First-principles data

1. NiRhCuAl (space group F-43m, no. 216): r2SCAN meta-GGA formation energy -0.5 eV/atom
2. C5H13Cl3N2Mn (space group P21, no. 4): r²SCAN+D3(BJ) formation energy -0.5 eV/atom
3. Mg2InVO6 (space group R3, no. 146): r2SCAN meta-GGA formation energy -2.5 eV/atom
4. TiV4Al5 (space group P4/mmm, no. 123): r2SCAN meta-GGA formation energy -0.3 eV/atom
5. RbLa2TlSe4 (space group P-6m2, no. 187): PET-MAD-S 1.6 (machine-learned potential) formation energy -1.9 eV/atom
6. BaCdPoO (space group P63mc, no. 186): r²SCAN+rVV10 formation energy -1.6 eV/atom
7. TaAu3 (space group P-6m2, no. 187): r2SCAN meta-GGA formation energy 0.0 eV/atom
8. Ti2Sn3O10 (space group Cmm2, no. 35): r2SCAN meta-GGA formation energy -2.4 eV/atom